First-principles data

When Cr5Ir in P4/mmm (at 8 GPa) is calculated with GGA-PBEsol, the spin polarization near the Fermi level is 2.76 %.